Calculated properties

Y₂Pt₂Te (space group P6̄m2, hexagonal) was studied in GGA-PBEsol (remark: doubtful: two programs disagree under PBEsol), where its resistivity times mean free path, ρλ (along c) equals 22.58 10⁻¹⁶ Ω m².